Computed values

With r²SCAN+rVV10, we obtain for rock-salt germanium(II) selenide a total magnetic moment per formula unit of 0.00 μB.
Calculations on Eu2Y3S6 (C2/m) with r2SCAN yield a total magnetic moment per formula unit of 0.00 μB.
With r2SCAN, we obtain for BaEuBe2Si2 (P-3m1) a total magnetic moment per formula unit of 0.00 μB.
With r2SCAN, we obtain for Y2Au6Cd (Immm) a total magnetic moment per formula unit of 0.00 μB.